DFT results

AlO4Ru [P21/c]
functional: r2SCAN
convex hull distance ΔE_hull: 7 meV atom⁻¹
E_coh: 5.53 eV/atom
density ρ: 5.43 g/cm³

As2Ba2O6Pb [R-3m]
functional: r2SCAN
convex hull distance ΔE_hull: 80 meV atom⁻¹
E_coh: 4.77 eV/atom
density ρ: 6.34 g/cm³
E_form (SOC): -2.039 eV/atom

SrCaCdBi2 [Cmc21]
functional: r²SCAN+rVV10
convex hull distance ΔE_hull: 24 meV atom⁻¹
E_coh: 2.94 eV/atom
density ρ: 6.54 g/cm³
E_form (SOC): -0.807 eV/atom

BiGaSe3 [Ama2]
functional: r²SCAN+rVV10
convex hull distance ΔE_hull: 35 meV atom⁻¹
E_coh: 3.27 eV/atom
density ρ: 5.92 g/cm³
E_form (SOC): -0.474 eV/atom

K2PuS6Sc2 [C2/m]
functional: r²SCAN+rVV10
convex hull distance ΔE_hull: 20 meV atom⁻¹
E_coh: 4.93 eV/atom
density ρ: 3.57 g/cm³
E_form (SOC): -1.988 eV/atom

AtGaGe [Cmcm]
functional: r²SCAN+rVV10
convex hull distance ΔE_hull: 0.0 meV atom⁻¹
density ρ: 6.27 g/cm³
E_form (SOC): -0.134 eV/atom

Ge3P4 [P-43m]
functional: r2SCAN
convex hull distance ΔE_hull: 45 meV atom⁻¹
E_coh: 3.57 eV/atom
density ρ: 3.98 g/cm³

Cl8FeP [Pbcm]
functional: r²SCAN+U+rVV10
convex hull distance ΔE_hull: 0.0 meV atom⁻¹
density ρ: 2.22 g/cm³

RbLaGeSe4 [P21]
functional: r²SCAN+rVV10
convex hull distance ΔE_hull: 0.0 meV atom⁻¹
E_coh: 4.25 eV/atom
density ρ: 4.76 g/cm³

Sr2Ac3PaN6 [C2/m]
functional: r2SCAN
convex hull distance ΔE_hull: 33 meV atom⁻¹
E_coh: 5.47 eV/atom
density ρ: 8.43 g/cm³
E_form (SOC): -1.370 eV/atom

RbTlHg2Cl6 [C2/c]
functional: r²SCAN+rVV10
convex hull distance ΔE_hull: 57 meV atom⁻¹
E_coh: 2.44 eV/atom
density ρ: 5.11 g/cm³
E_form (SOC): -1.170 eV/atom

SmInSnBr6 [P312]
functional: r²SCAN+rVV10
remark: 4f levels left out
convex hull distance ΔE_hull: 56 meV atom⁻¹
density ρ: 4.34 g/cm³
E_form (SOC): -1.345 eV/atom

Ba2N2Te [C2/m]
functional: r²SCAN+rVV10
convex hull distance ΔE_hull: 60 meV atom⁻¹
E_coh: 4.55 eV/atom
density ρ: 5.18 g/cm³
E_form (SOC): -1.238 eV/atom

CrO8RbSe2 [P-3]
functional: r2SCAN
convex hull distance ΔE_hull: 0.0 meV atom⁻¹
E_coh: 3.98 eV/atom
density ρ: 3.84 g/cm³

Ac5Pu2S12 [C2/m]
functional: r²SCAN+rVV10
convex hull distance ΔE_hull: 140 meV atom⁻¹
E_coh: 5.53 eV/atom
density ρ: 5.96 g/cm³
E_form (SOC): -2.192 eV/atom

C4H12O3Si [P21/c]
functional: r²SCAN+rVV10
convex hull distance ΔE_hull: 355 meV atom⁻¹
E_coh: 4.04 eV/atom
density ρ: 1.31 g/cm³

BaHo4O17Si5 [P21/m]
functional: r2SCAN
remark: 4f levels left out
convex hull distance ΔE_hull: 0.0 meV atom⁻¹
density ρ: 5.62 g/cm³

Na4O5Os [I4]
functional: r2SCAN
convex hull distance ΔE_hull: 57 meV atom⁻¹
E_coh: 4.22 eV/atom
density ρ: 4.98 g/cm³
E_form (SOC): -1.557 eV/atom

AcClSe [Pnma]
functional: r²SCAN+rVV10
convex hull distance ΔE_hull: 0.0 meV atom⁻¹
E_coh: 5.31 eV/atom
density ρ: 6.92 g/cm³
E_form (SOC): -2.686 eV/atom

CdCoH6K [P312]
functional: r2SCAN
convex hull distance ΔE_hull: 6 meV atom⁻¹
E_coh: 2.42 eV/atom
density ρ: 3.34 g/cm³

AsCsCuRb [P21/m]
functional: r²SCAN+rVV10
convex hull distance ΔE_hull: 0.0 meV atom⁻¹
E_coh: 2.63 eV/atom
density ρ: 4.65 g/cm³

C30H24F6N8O8S2Zn [P-1]
functional: r²SCAN+rVV10
convex hull distance ΔE_hull: 271 meV atom⁻¹
E_coh: 4.98 eV/atom
density ρ: 1.79 g/cm³

Cr2GeS6Tl2 [C2/m]
functional: r2SCAN
convex hull distance ΔE_hull: 40 meV atom⁻¹
E_coh: 3.70 eV/atom
density ρ: 5.30 g/cm³
E_form (SOC): -0.698 eV/atom

LaMoN3 [P21/m]
functional: r2SCAN
convex hull distance ΔE_hull: 31 meV atom⁻¹
E_coh: 5.86 eV/atom
density ρ: 5.45 g/cm³